r2SCAN run on gallium mononitride, silicon–vacancy complex (Si_Ga–Va_N) (remark: Si_Ga–v_N(+4) may not be converged) finished: metastable transition level above valence band (+4/+3) = -0.11 eV